First-principles data

Sn₂PdNiZr₂ in Pm, no. 6
functional: r²SCAN
effective mass of conduction electrons along a direction inclined 20° to the reciprocal lattice vector a*: 0.46 mₑ
effective electron mass in the b direction: 0.83 mₑ
effective mass of electrons at an angle of 5° to [101̄]: 0.86 mₑ

CoAcKO₄ in P2₁/m, no. 11
functional: r2SCAN+U
conduction-band effective mass along a: 10 mₑ

C₈H₆O₂N₂S₄ in P1̄, no. 2
functional: r2SCAN+rVV10
effective mass of electrons at an angle of 19° to [101̄]: 0.42 mₑ
effective mass of electrons at an angle of 24° to [101]: 5.8 mₑ
electron effective mass at 4° from the b axis: 14 mₑ

HfCoKSe₃ in P2₁/m, no. 11
functional: r²SCAN
effective electron mass in the b direction: 0.29 mₑ
effective mass of conduction electrons along a direction inclined 6° to the reciprocal lattice vector a*: 1.1 mₑ
effective electron mass at 6° to the c direction: 3.4 mₑ